Simulation summary

Q: What does r2SCAN with HSE06 band edges give for substitutional aluminum on the silicon site (AlSi) in Cu2HgSiSe4 (Pmn2_1)?
A: The acceptor ionization energy (0/−) is 0.04 eV and the transition level ε(0/−) measured down from the CBM is 1.01 eV.

Q: What does HSE06 hybrid DFT give for antisite sulfur on the cadmium sublattice (SCd) in Cd2SeS (P3m1) (site 1b at 1/3 2/3 0.48)?
A: The transition level ε(2+/+) measured from the VBM is 0.22 eV, the transition level ε(2+/+) measured down from the CBM is 1.51 eV, the transition level ε(+/0) measured from the VBM is 0.63 eV, the donor ionization energy (+/0) is 1.10 eV, the acceptor ionization energy (0/−) is 1.26 eV and the transition level ε(0/−) measured down from the CBM is 0.48 eV.

Q: What does r2SCAN with HSE06 band edges give for substitutional holmium on the cadmium site (HoCd) in MgCd2ZnO4 (Imma) (site 4d at 0.25 0.25 0.75) (remark: further charges may be stable; 4f levels left out)?
A: The transition level ε(+/0) measured from the VBM is 1.92 eV and the donor ionization energy (+/0) is 0.01 eV.

Task: estimate the HSE06 hybrid DFT result for Ni on Te's site in CaTe2O5 (P21/c) (site 4e at 0.35 0.14 0.49).
Answer: transition level ε(2−/4−) measured from the VBM 4.23 eV and transition level ε(2−/4−) measured down from the CBM 0.48 eV